Simulation summary

- amorphous Al43Y38Hf19 oxide: r2SCAN+rVV10 (remark: a learned potential made the glass) 300 K min. thermal conductivity (Cahill-Pohl) 1.0 W/m-K, high-temperature k$_{min}$ from the Cahill model 1.2 W/m-K, longitudinal sound velocity v$_{l}$ 5.75 km s⁻¹, shear wave speed 3.00 km s⁻¹